DFT results

1. I4mm BaSrTi2O6(100) [perovskite (110)] on F-43m GaAs(110): r2SCAN+rVV10 interfacial work of separation 1.14 J m-2, shortest interatomic distance across the interface 1.96 Å, interface dipole (ID) -1.76 eV
2. Zr2TiHfO8 (space group Imm2): PBEsol0 calculated bandgap energy 4.91 eV
3. LiGaCl4 (space group P21/c), holes: HSE06 + SOC (remark: The holes are so heavy that they may hop rather than move in bands, which the calculation assumes) thermopower at 300 K for a doping level of 1e+18 cm⁻³ 703 μV K⁻¹, thermopower at 300 K for a doping level of 1e+19 cm⁻³ 505 μV K⁻¹, thermopower at 300 K for a doping level of 1e+20 cm⁻³ 312 μV K⁻¹, thermopower at 300 K for a doping level of 1e+21 cm⁻³ 146 μV K⁻¹
4. SnMgLa₂O₆ (space group R3̄), 119Sn nuclear gamma resonance (NGR) spectrum: r2SCAN Sn isomer shift relative to CaSnO₃ or SnO₂ 0.10 mm/s, Mössbauer quadrupole splitting of tin -0.15 mm/s, electric field gradient V_zz at Sn 1.83 ×10²¹ V/m², Sn quadrupolar asymmetry parameter η_Q 0.00
5. Rh₃Pu (space group Pm3̄m), (111)-oriented surface, film 6.8 angstroms in thickness: SCAN+rVV10 calculated bandgap energy 0.00 eV [measured: bulk Rh3Pu (AuCu3 type, Pm-3m): band gap = 0 eV (metallic, no gap)]
6. NiBa₂P (space group R3m), (112̄0)-oriented surface, film 8.2 angstroms in thickness: HSE06 calculated bandgap energy 0.00 eV
7. ScLaO₂S (space group P4mm), hole carriers: r2SCAN + SOC highest power factor normalised by the relaxation time at 300 K with a Seebeck coefficient of magnitude no less than 100 microvolts per K 7.6 ×10¹⁰ W/(m K² s)
8. Mg₄SrGe₂ (space group P4₂/mnm): r2SCAN unsigned quadrupole coupling constant (QCC) of Mg 3.42 MHz, highest Mg NQR frequency 0.951 MHz, electric field gradient V_zz at Ge 5.62 ×10²¹ V/m², Ge quadrupolar asymmetry parameter η_Q 0.27, unsigned quadrupole coupling constant (QCC) of Ge 26.6 MHz, highest Ge NQR frequency 4.41 MHz
9. GaIr₂Nb₂Sb (space group I4̄2d), 300 K: r2SCAN a-axis phonon thermal conductivity κ_ph 19 W m-1 K-1, LTC along the b-axis 19 W m-1 K-1, lattice thermal conductivity along [001] 17 W m-1 K-1
10. Zr₄CN₃ (space group P3̄m1): r2SCAN+SOC mean atomic volume 12.3 Å³/atom
11. Co₇Ti (space group P6̄m2): PBEsol+DMFT largest lasting magnetic moment of any d shell in the paramagnetic regime 0.572 Bohr magnetons, maximum equal-time d-shell moment 1.617 Bohr magnetons, ratio of the quasiparticle effective mass to the band mass 1.808
12. WTa₆ (space group C2/m): r2SCAN Bader volume averaged over Ta sites 17.4 Å3, Bader volume averaged over W sites 19.8 Å3